Calculated properties

We ran r²SCAN+rVV10 on C14H20N2O4 [#15] and found that its density-of-states mass of conduction electrons is 5.8 m₀, its effective density of states at the conduction band edge at 300 K is 3.5e+20 cm⁻³, its energy separation to the next conduction band is 0.00 eV, its effective mass of holes is 15 m₀, its mdh* is 13 m₀ and its effective DOS Nv (T = 300 K) is 1.1e+21 cm⁻³. When Ba3Ag9Zn2 [#71] is calculated with r2SCAN, the spectral extent of optical hyperbolicity is 0.00 eV and the mean imaginary part of the interband dielectric function from 800 to 2500 nm is 36. We ran r2SCAN on Ni0.77Y0.23 glass (remark: a learned potential made the glass) and found that its density ρ is 7.524 g cm⁻³ and its ΔE_form is -0.190 eV per atom. We ran r²SCAN+U on BaLaCrO4 [#107] and found that its net magnetic moment μ is 0.00 μ_B/atom. We ran r²SCAN+rVV10 shifted to the HSE06 gap on Tl2BaPuCl8 [#10] and found that its refractive index n (λ → ∞) is 2.13, its electronic part of the relative permittivity (εel) is 4.53, its RI at 589 nm is 2.01, its static electronic birefringence is 0.104, its optical birefringence at 589 nm is 0.130 and its energy at which direct absorption first reaches 1 per micrometre is 1.07 eV. When YNiAl4 [#51] is calculated with r2SCAN, the real part of the dielectric constant at a wavelength of 633 nm is -1.2 and the imaginary part of the dielectric function at 633 nm is 33. We ran r2SCAN on Ni4CuZn5 [#123] and found that its occupation n_3d per Ni atom is 9.1, its barycentre of the filled part of the Ni 3d band referenced to the Fermi energy is -1.80 eV, its occupation n_3d per Cu atom is 9.8, its barycentre of the filled part of the Cu 3d band referenced to the Fermi energy is -3.45 eV, its occupation n_3d per Zn atom is 10 and its barycentre of the filled part of the Zn 3d band referenced to the Fermi energy is -7.53 eV. We ran diffusion Monte Carlo on cohesion (with LDA's fixed nodes, against r²SCAN) on Na2SiO3 (sodium metasilicate) [#36] and found that its cohesive energy correction ΔE_coh from diffusion quantum Monte Carlo is 0.04 eV per atom. When Cu5Ge [#65] is calculated with r2SCAN, the modulus of rigidity is 45.0 GPa, the Young's modulus E is 123 GPa, the Poisson coefficient is 0.36, the density ρ is 8.98 g cm⁻³, the bulk modulus (K) is 151 GPa and the universal elastic anisotropy index is 2.8. When NaErO2 [#166] is calculated with r2SCAN, the main component Vzz of the EFG tensor at Na is -0.29 ×10²¹ V/m², the (Vxx − Vyy)/Vzz at the Na site is 0.00, the absolute value of eQV_zz/h at the sodium nucleus is 0.742 MHz, the frequency of the uppermost Na NQR line is 0.371 MHz, the main component Vzz of the EFG tensor at O is 0.35 ×10²¹ V/m² and the (Vxx − Vyy)/Vzz at the O site is 0.00. When ZrPdAl [#194] (fixed ZrNiAl cell) is calculated with HSE06, the calculated band gap Eg is 0.00 eV. When the (001) face of BaMnP2O7 [#2] (BaO termination above PO2, from the bulk band edges) is calculated with HSE06, the E_vac − E_VBM is 6.07 eV. We ran r²SCAN with HSE06 band edges on O vacancy in BaSr3O4 [Cmmm] (site 4h at 0.26 0 0.5, in the growth that favours it most) (remark: further charges may be stable) and found that its formation energy with the Fermi level at midgap is -0.80 eV. When hole transport in AgZr2(PO4)3 (silver zirconium phosphate) [#167] is calculated with HSE06 + spin-orbit coupling, the maximum power factor per unit relaxation time (PF/τ) at 300 K is 10 ×10¹⁰ W/(m K² s), the maximum power factor per unit relaxation time (PF/τ) at 600 K is 14 ×10¹⁰ W/(m K² s) and the maximum power factor per unit relaxation time (PF/τ) at 900 K is 13 ×10¹⁰ W/(m K² s). When Sc4Zr2SiS5 [#12] is calculated with r²SCAN, from the optical spectrum, the free-carrier plasma energy is 3.07 eV. When MnCoB [Pnma] is calculated with r2SCAN, the Mn magnetic moment is 3.11 μB, the Co magnetic moment is 1.51 μB and the B magnetic moment is -0.17 μB.